Crystal	Space group	Theory	Result
CeHf2MoO8	Cmmm, #65	hybrid DFT (HSE06)	maximum magnitude of the atomic-sphere moment μ(Mo) 1.08 μB
K2CrCl4	P4/mmm, #123	hybrid DFT (HSE06)	maximum magnitude of the atomic-sphere moment μ(Cr) 3.37 μB